DFT results

| formula | symmetry | system | functional | result |
|---|---|---|---|---|
| La4Zn3Ge | P4/mmm | - | r²SCAN | mean Bader charge (La) 1.18 e; mean Bader charge (Zn) -1.05 e; mean Bader charge (Ge) -1.55 e |
| Rh2IrPt6 | P-1 | - | r²SCAN | states at the Fermi level per eV per atom of its element (Rh 4d) 1.78; states at the Fermi level per eV per atom of its element (Ir 5d) 1.97; states at the Fermi level per eV per atom of its element (Pt 5d) 1.06 |
| Pnma SrHfO3(001) on P-4m2 Ga2AsP(100) [zincblende (110)] | - | - | r2SCAN+rVV10 with HSE06 band edges | valence offset (film less substrate) -3.46 eV; conduction offset (film less substrate) 0.52 eV |
| rhombohedral Mg6IrZn12 | R-3, #148 | - | r²SCAN | resistivity times mean free path along worst axis 18.8 ×10⁻¹⁶ Ω m² |
| Ba2Mg0.75Zn0.25TeO6 | Fm-3m, #225 | random mixed crystal | r²SCAN | formation energy -2.44 eV per atom |
| monoclinic Nd2(HPO3)3·H2O | P21/c, #14 | - | r²SCAN | electron effective mass 8.50 electron masses |
| TaWSi3C5 | P3m1 | - | r²SCAN | volume 11.6 Å³ per atom |
| orthorhombic Sr3Mo2N6 | Imm2, #44 | T = 600 K | r²SCAN | lattice thermal conductivity within one 100 nm grain (a) 4.0 W/(m K); lattice thermal conductivity within one 100 nm grain (b) 1.8 W/(m K); lattice thermal conductivity within one 100 nm grain (c) 2.2 W/(m K) |
| CuMgTi(PO4)3 | R3c | - | r2SCAN shifted to the HSE06 gap | refractive index at 589 nm (across c) 2.32; refractive index at 589 nm (along c) 2.33 |
| orthorhombic C14H8O3 | P21212, #18 | - | r2SCAN+rVV10 | electron mass (along c) 2.6 m_e; electron mass (along a) 2.9 m_e |
| wurtzite GaP | P63mc | +0.75% biaxial strain in the (10-10) plane | LDA | energy relative to the unstrained cell 1.353 meV/atom; mean in-plane stress, positive in tension 1.448 GPa |
| Al2SnTe | I-42d | carriers: holes, per-atom: 0.1 | r²SCAN | superconducting temperature with 0.1 holes per atom in r2SCAN 5.7 K; superconducting temperature by anisotropic theory with 0.1 holes per atom in r2SCAN 5.8 K; electron-phonon coupling λ with 0.1 holes per atom in r2SCAN 0.85; logarithmic mean energy of the phonons that couple with 0.1 holes per atom in r2SCAN 10.4 meV |